Calculated properties

Ga6AsP5 in C222, +1.6% uniaxial strain along [010] by r2SCAN meta-GGA -> longest Ga–neighbour distance in the first coordination sphere 2.432 Å, average transverse strain -0.469 %